When HfZr9Sn2 (No. 123) is calculated with r²SCAN, the zz component of the Hf electric-field-gradient tensor in its principal axis system is -18.4 ×10²¹ V/m², the η_Q(Hf) is 0.00, the absolute value of the nuclear quadrupole coupling constant of hafnium is 1499 MHz, the frequency of the uppermost Hf NQR line is 321 MHz, the zz component of the Sn electric-field-gradient tensor in its principal axis system is 0.30 ×10²¹ V/m² and the η_Q(Sn) is 0.00.

When manganese(II) thiocyanate (Mn(SCN)2) (No. 12) is calculated with r²SCAN+rVV10, the zz component of the N electric-field-gradient tensor in its principal axis system is -3.11 ×10²¹ V/m², the η_Q(N) is 0.07, the absolute value of the nuclear quadrupole coupling constant of nitrogen is 1.54 MHz, the frequency of the uppermost N NQR line is 1.18 MHz, the zz component of the S electric-field-gradient tensor in its principal axis system is 20.4 ×10²¹ V/m² and the η_Q(S) is 0.03.